Simulation summary

LaY3O6 [R3, #146] was studied in DFT (PBEsol), where its unit cell volume (hexagonal axes) equals 446.3 Å³ and its number of formula units Z equals 3.
matlockite-type BaFBr was studied in DFT (PBE), where its unit cell volume equals 158.1 Å³ and its number of formula units Z equals 2.